## ScPtSi [P-62m], compare: structure
RPBE results
V0 (RPBE): 16.76 Å³ per atom
ΔEf (RPBE): -1.115 eV/atom

## UMnSbN [P4/nmm], compare: mixture
RPBE results
V0 (RPBE): 18.75 Å³ per atom
ΔEf (RPBE): -0.637 eV/atom
largest atomic magnetic moment calculated with the RPBE functional: 3.31 μ_B

## RbOH·2H2O [P4mm], compare: elements
RPBE results
V0 (RPBE): 12.44 Å³ per atom
ΔEf (RPBE): -1.057 eV/atom
measured: RbOH(H2O)2 (phase not stated): formation enthalpy -250.8 kcal/mol (298 K)